compound & space group & functional & remark & total magnetization [μB per formula unit] \\
\hline
Ba12Zr9W2O36 & No. 65 & r2SCAN meta-GGA & - & 0.00 \\
Cs2Cr2P2O7 & Imm2 & PBE+U & another spin order may be lower & 6.01 \\
Ca3CSe & No. 8 & r2SCAN meta-GGA & - & 0.00 \\
SrAcTl2 & No. 225 & r2SCAN meta-GGA & - & 0.00 \\
BaHgAsH & No. 160 & HSE06 hybrid DFT & - & 0.00 \\
URhSn & No. 189 & PBEsol+SOC & other calculations of this phase find no net moment & 1.81 \\
Hf2GeSi3 & C2221 & r2SCAN meta-GGA & - & 0.00 \\
USbBi & No. 129 & HSE06 hybrid DFT & - & 0.00 \\
Y5Al2O2 & No. 74 & DFT (PBEsol) & - & 0.00 \\
FeRuP8 & C2 & r2SCAN meta-GGA & - & 0.00 \\
Zn(OH)2 & No. 31 & r2SCAN meta-GGA & - & 0.00 \\
Be2CrCo & No. 225 & DFT (PBE) & another spin order may be lower & 2.74 \\
CsBS2 & No. 140 & r2SCAN meta-GGA & - & 0.00 \\
AgNiCl4 & No. 1 & r2SCAN+U & - & 0.00 \\
CoRhPt & P3m1 & r2SCAN meta-GGA & the magnetic order is undecided & 0.00 \\
CrSn2 & No. 180 & TASK & not the ground state & 4.18 \\
TiTaC2 & No. 141 & r2SCAN meta-GGA & - & 0.00 \\
Ti2CoGa8 & No. 123 & r2SCAN meta-GGA & - & 0.00 \\
Pr2Ge2O7 & No. 227 & r2SCAN meta-GGA & 4f moments left out & 0.00 \\
ZrNbCoSi2 & No. 119 & WC & another spin order may be lower & 1.58 \\
Zr3VAs5 & No. 193 & r2SCAN meta-GGA & - & 0.00 \\
SrGaN & P4/nmm & r2SCAN meta-GGA & - & 0.00 \\
Ba2Sr3Ca6 & No. 71 & r2SCAN meta-GGA & - & 0.00 \\
Pa3Al & No. 139 & r2SCAN meta-GGA & - & 0.00 \\